First-principles data

Q: What does r²SCAN+rVV10 give for orthorhombic Sb₂S₃ (100) on cubic KBr (110)?
A: The work of separation per unit area is 0.237 J m-2, the shortest interatomic distance across the interface is 3.05 angstrom and the interfacial dipole shift is 0.628 eV.

Task: estimate the r²SCAN+U result for double perovskite Sr₂CoTeO₆.
Answer: linear pressure coefficient of E_g 18.3 meV/GPa, calculated hydrostatic deformation potential of the gap (dE_g/dlnV) -2.55 eV, calculated hydrostatic deformation potential of the lowest direct gap (dE/d ln V) -2.55 eV, d ln M/d ln V 0.04 and bulk modulus under hydrostatic loading 139 GPa

Task: estimate the r²SCAN+rVV10 result for tetragonal Hf₃Si₂ (100) on rhombohedral Ba₂NF (10-14) (remark: this method failed a lab check: work of separation).
Answer: work of separation per unit area 1.52 J m-2

Task: estimate the r2SCAN result for Co2WGa [P4/mmm].
Answer: N(E_F) 0.32 per eV per atom

Task: estimate the r²SCAN+rVV10 result for hexagonal TaB₂ (10-11) on cubic Y₂O₃ (110).
Answer: shortest interatomic distance across the interface 1.46 angstrom and interfacial dipole shift 2.26 eV

Task: estimate the r²SCAN+rVV10 result for cubic Ba₄P₂S [Fd-3m, cubic].
Answer: vibrational free energy at 50 K 21 meV atom⁻¹, vibrational free energy at 100 K 14 meV atom⁻¹, vibrational free energy at 200 K -13 meV atom⁻¹, vibrational free energy at 298 K -52 meV atom⁻¹, vibrational free energy at 600 K -216 meV atom⁻¹ and vibrational free energy at 1000 K -493 meV atom⁻¹

Task: estimate the r2SCAN result for orthorhombic Rh₂Te [Pnma, orthorhombic].
Answer: N_4d(E_F) of Rh in states/(eV·Rh atom) 0.29, N_5s(E_F) of Te in states/(eV·Te atom) 0.021 and N_5p(E_F) of Te in states/(eV·Te atom) 0.15

Q: What does MS-PBEl give for monoclinic TaTi₂Sn₂Se₁₀ [C2/m, monoclinic]?
A: The DOS within ~0.4 eV of E_F is 0.294 states/eV per atom.

Q: What does Boltzmann equation in PET-MAD, on a structure that the potential relaxed and DFT didn't give for triclinic Ru₃PtSb₁₀Te₂ [P1, triclinic] (temperature: 300, grain: 50)?
A: The direction-averaged κ_L for 50 nm grains at 300 K from the phonon BTE with an MLIP is 2.59 W/m·K.

Task: estimate the r²SCAN with HSE06 band edges result for Se_S in orthorhombic Mg₃SeS₂ [Immm, orthorhombic] (at the chemical potential limit most favorable to the defect).
Answer: defect formation energy at mid-gap 0.04 eV

Q: What does r2SCAN give for orthorhombic La₂NiRhZn₄ [Amm2, orthorhombic]?
A: The ⟨V_Bader⟩(La) is 22.2 Å³, the ⟨V_Bader⟩(Ni) is 16.1 Å³, the ⟨V_Bader⟩(Rh) is 21.0 Å³ and the ⟨V_Bader⟩(Zn) is 17.7 Å³.

Task: estimate the r²SCAN+D3(BJ) result for PCl3 [P-1] (remark: without LO-TO splitting).
Answer: top zone-centre optical mode 502 1/cm

Task: estimate the r²SCAN+rVV10 result for monoclinic CH₆GeI₃N₃ [P2₁/c, monoclinic].
Answer: calculated energy gap 2.82 eV

Task: estimate the r2SCAN result for rhombohedral Ca₂PbNpO₆ [R3, rhombohedral].
Answer: m_h* (ab plane) 27 m₀ and effective mass of holes in the c direction 12 m₀

Task: estimate the r2SCAN result for the (11-21) surface of TbPdAl [P-62m] (ending in Al over Pd).
Answer: work function 4.00 eV

Task: estimate the r²SCAN+rVV10 result for monoclinic SrSnTe₂ [P2₁/c, monoclinic].
Answer: E_f -1.14 eV atom⁻¹